Computed values

CaBr₂ in Pbcn, temperature: 300 by r²SCAN+rVV10 => share of the heat-carrying phonons' scattering that is by four-phonon collisions at 300 K by the Boltzmann equation in r2SCAN 21 %, free path beyond which half of the heat is carried at 300 K by the Boltzmann equation in r2SCAN 5.6 nm